Crystal, Symmetry, Functional, Result
Gd5C6Cl3, "C2/m, No. 12", r2SCAN, magnetisation μ0M 0.005 T; spin polarization of the density of states at the Fermi level -1 %
NaPbCrF6, P-31c, r2SCAN+U, magnetisation μ0M 0.26 T
TiFeAl, "Cmcm, No. 63", r2SCAN, magnetisation μ0M 0.36 T; spin polarization of the density of states at the Fermi level 12 %
Cs2InNpBr6, "Pmmn, No. 59", r2SCAN+U, magnetisation μ0M 0.10 T
Sr6PtZn2, "P21/c, No. 14", r2SCAN, magnetisation μ0M 0.008 T; spin polarization of the density of states at the Fermi level 0.0 %
NiRhP6, "C2/m, No. 12", r2SCAN, magnetisation μ0M 0.022 T; spin polarization of the density of states at the Fermi level -5 %
La12ScIn3, "P4/mmm, No. 123", r2SCAN, magnetisation μ0M 0.008 T; spin polarization of the density of states at the Fermi level 4 %
RbUV2O8, "P-3m1, No. 164", r2SCAN+U, magnetisation μ0M 0.051 T
V14MoIr, P4/mmm, r2SCAN, magnetisation μ0M 0.094 T; spin polarization of the density of states at the Fermi level -17 %
Yb8Ge3Sb5, "I4/mmm, No. 139", r2SCAN+rVV10, magnetisation μ0M 0.021 T; spin polarization of the density of states at the Fermi level -47 %
Tl2VBr6, "C2/m, No. 12", r2SCAN+U+rVV10, magnetisation μ0M 0.044 T
BaZnMnF6, P312, r2SCAN+U, magnetisation μ0M 0.40 T